Calculated properties

GaFe₆Ge₂ (space group P6̄2m, no. 189); PBEsol+SOC (remark: another spin order may be lower); net moment per formula unit: 12.16 μB
IrRhAs (space group F4̄3m, no. 216); r2SCAN; net moment per formula unit: 0.00 μB
rutile magnesium difluoride (space group P4₂/mnm, no. 136); r2SCAN; net moment per formula unit: 0.00 μB
Ba₇Ti₆SiB₁₄O₄₂ (space group R3̄c, no. 167); r2SCAN+rVV10; net moment per formula unit: 0.00 μB
Ag₈Mn (space group I4/mmm, no. 139); r2SCAN (remark: not the ground state); net moment per formula unit: 4.58 μB
Mo₂MnO₇ (space group R3̄, no. 148); PBE+U (remark: the magnetic order is undecided); net moment per formula unit: 0.00 μB
SrNaSbF₆ (space group P3, no. 143); r2SCAN; net moment per formula unit: 0.00 μB
CrMgAs₂ (space group P3̄m1, no. 164); r2SCAN; net moment per formula unit: 2.53 μB